First-principles data

Formula & Symmetry & Functional & Remark & Result \\
\hline
PdSnSe3 & C2/m & r2SCAN with spin–orbit coupling & The undoped crystal's own electrons and holes change the coefficient by 10 μV/K or more up to 10¹⁹ per cm³ at 900 K, and the second set's often at heavier doping and lower temperature too. Those values hang on the gap, and on giving electrons and holes the same relaxation time. r2SCAN usually makes a gap too narrow & undoped electrical conductivity over relaxation time at 600 K 0.0019 ×10¹⁸ per Ω m s; undoped electrical conductivity over relaxation time at 900 K 0.047 ×10¹⁸ per Ω m s \\
CuPt-ordered In0.5Ga0.5As & R3m & r2SCAN with spin–orbit coupling & The undoped crystal's own electrons and holes change the coefficient by 10 μV/K or more up to 10¹⁸ per cm³ at 300 K, up to 10¹⁹ at 600 K and up to 10¹⁹ at 900 K, and the second set's often at heavier doping and lower temperature too. Those values, of which some even have their sign reversed, hang on the gap, and on giving electrons and holes the same relaxation time. r2SCAN usually makes a gap too narrow. HSE06 gives these bands a gap of 0.38 eV & intrinsic electrical conductivity in the a direction divided by the relaxation time at room temperature 0.13 ×10¹⁸ per Ω m s; intrinsic electrical conductivity in the a direction divided by the relaxation time at 600 K 0.72 ×10¹⁸ per Ω m s; intrinsic electrical conductivity in the a direction divided by the relaxation time at 900 K 1.7 ×10¹⁸ per Ω m s; c-axis electrical conductivity per relaxation time σ/τ of the undoped material at room temperature 0.072 ×10¹⁸ per Ω m s; c-axis electrical conductivity per relaxation time σ/τ of the undoped material at 600 K 0.41 ×10¹⁸ per Ω m s; c-axis electrical conductivity per relaxation time σ/τ of the undoped material at 900 K 0.92 ×10¹⁸ per Ω m s \\
ZrPdGe & Pnma & r2SCAN with spin–orbit coupling & The undoped crystal's own electrons and holes change the coefficient by 10 μV/K or more up to 10²⁰ per cm³ at 300 K, up to 10²¹ at 600 K and up to 10²¹ at 900 K, and the second set's often at heavier doping and lower temperature too. Those values, of which some even have their sign reversed, hang on the overlap, and on giving electrons and holes the same relaxation time. HSE06 gives these bands no gap & intrinsic electrical conductivity in the a direction divided by the relaxation time at room temperature 14 ×10¹⁸ per Ω m s; intrinsic electrical conductivity in the a direction divided by the relaxation time at 600 K 16 ×10¹⁸ per Ω m s; intrinsic electrical conductivity in the a direction divided by the relaxation time at 900 K 21 ×10¹⁸ per Ω m s; conductivity-to-relaxation-time ratio (undoped, b direction, 300 K) 24 ×10¹⁸ per Ω m s; conductivity-to-relaxation-time ratio (undoped, b direction, 600 K) 30 ×10¹⁸ per Ω m s; conductivity-to-relaxation-time ratio (undoped, b direction, 900 K) 37 ×10¹⁸ per Ω m s \\
stannite-type Cu2CdSiTe4 & - & r2SCAN with spin–orbit coupling & The undoped crystal's own electrons and holes change the coefficient by 10 μV/K or more up to 10¹⁸ per cm³ at 600 K and up to 10¹⁹ at 900 K, and the second set's often at heavier doping and lower temperature too. Those values hang on the gap, and on giving electrons and holes the same relaxation time. r2SCAN usually makes a gap too narrow. HSE06 gives these bands a gap of 1.10 eV & intrinsic electrical conductivity in the a direction divided by the relaxation time at room temperature 1.5e-05 ×10¹⁸ per Ω m s; intrinsic electrical conductivity in the a direction divided by the relaxation time at 600 K 0.015 ×10¹⁸ per Ω m s; intrinsic electrical conductivity in the a direction divided by the relaxation time at 900 K 0.20 ×10¹⁸ per Ω m s; c-axis electrical conductivity per relaxation time σ/τ of the undoped material at room temperature 1.3e-05 ×10¹⁸ per Ω m s; c-axis electrical conductivity per relaxation time σ/τ of the undoped material at 600 K 0.013 ×10¹⁸ per Ω m s; c-axis electrical conductivity per relaxation time σ/τ of the undoped material at 900 K 0.17 ×10¹⁸ per Ω m s \\
Sr3Al2Sn2 & Immm & r2SCAN with spin–orbit coupling & The undoped crystal's own electrons and holes change the coefficient by 10 μV/K or more up to 10²¹ per cm³ at 300 K, up to 10²¹ at 600 K and up to 10²¹ at 900 K, and the second set's often at heavier doping and lower temperature too. Those values, of which some even have their sign reversed, hang on the overlap, and on giving electrons and holes the same relaxation time. r2SCAN can close a real gap. HSE06 gives these bands no gap & intrinsic electrical conductivity in the a direction divided by the relaxation time at room temperature 160 ×10¹⁸ per Ω m s; intrinsic electrical conductivity in the a direction divided by the relaxation time at 600 K 160 ×10¹⁸ per Ω m s; intrinsic electrical conductivity in the a direction divided by the relaxation time at 900 K 160 ×10¹⁸ per Ω m s; conductivity-to-relaxation-time ratio (undoped, b direction, 300 K) 150 ×10¹⁸ per Ω m s; conductivity-to-relaxation-time ratio (undoped, b direction, 600 K) 140 ×10¹⁸ per Ω m s; conductivity-to-relaxation-time ratio (undoped, b direction, 900 K) 140 ×10¹⁸ per Ω m s \\
LaCuW2O8 & P-1 & r2SCAN with spin–orbit coupling & The undoped crystal's own electrons and holes change the coefficient by 10 μV/K or more up to 10¹⁸ per cm³ at 900 K, and the second set's often at heavier doping and lower temperature too. Those values hang on the gap, and on giving electrons and holes the same relaxation time. r2SCAN usually makes a gap too narrow. HSE06 gives these bands a gap of 2.63 eV & σ/τ (undoped, best-conducting axis, 900 K) 0.0010 ×10¹⁸ per Ω m s; undoped conductivity-to-relaxation-time ratio in the second most conductive principal direction at 900 K 0.00060 ×10¹⁸ per Ω m s; relaxation-time-normalized conductivity at 900 K (undoped, third-highest principal value) 0.00047 ×10¹⁸ per Ω m s \\